When trigonal PbZnTe2 in P3m1 is calculated with LDA, the conventional cell volume (Z = 3) is 406.7 Å³.
We ran SevenNet-l3i5 (machine-learned potential) on hexagonal TaZn3 in P-6m2 and found that its unit cell volume is 63.57 Å³, its number of atoms in the cell is 4 and its volume per atom is 15.89 Å³.
We ran PET-OMat-S (machine-learned potential) on monoclinic SrCuBiTe3 in P21/m and found that its unit cell volume (12 atoms) is 391.9 Å³.
When orthorhombic Ag2InAs in Pmm2 is calculated with r2SCAN+rVV10, the conventional cell volume is 457.4 Å³ and the number of atoms in the cell is 20.
When rhombohedral MgPb4S4Se in R3m is calculated with r2SCAN, the cell volume (hexagonal axes) is 761.6 Å³ and the number of atoms in the cell is 30.
When orthorhombic In2BN3 in Cmc21 is calculated with PBE, the volume of the conventional unit cell is 280.4 Å³, the number of atoms in the cell is 24 and the volume per atom is 11.69 Å³.
We ran r2SCAN on orthorhombic KBiMo2O8 in I222 and found that its unit-cell volume is 781.4 Å³ and its number of atoms in the cell is 48.
We ran r2SCAN+rVV10 on hexagonal BaAuBi in P63/mmc and found that its unit cell volume (Z = 2) is 193.4 Å³.
When monoclinic SbTeSe4 in P2/m is calculated with vdW-DF-cx, the unit cell volume is 157.4 Å³ and the number of atoms in the cell is 6.
When Mn3Si in Fm-3m is calculated with PBEsol (remark: doubtful), the volume of the conventional unit cell (16 atoms) is 172.5 Å³ and the volume per atom is 10.78 Å³.
When rhombohedral Zr4Te3SeH4I4 in R3m is calculated with rVV10, the conventional cell volume (hexagonal axes, Z = 3) is 1108 Å³ and the volume per atom is 23.08 Å³.
We ran HSE06 on rhombohedral NaFeO3 in R-3 and found that its unit cell volume (hexagonal axes) is 329.9 Å³ and its number of formula units Z is 6.